As1 H1 Th1 (P63/mmc, No. 194), bands: hse06, direction: fastest, kelvin: 300, field: 100, length: 50 / ensemble Monte Carlo (on r2SCAN's valleys corrected by HSE06) / electron peak velocity v_peak 2.30 10⁷ cm/s / electric field to reach 90% of the maximum electron drift velocity 35 kV/cm / field E_peak of maximum electron drift velocity 50 kV/cm / relative decrease in electron velocity between the peak-velocity field and twice that field 30 % / electron drift velocity v_d at E = 100 kV/cm 1.61 10⁷ cm/s / ensemble-averaged electron energy at a field strength of 100 kV/cm 0.680 eV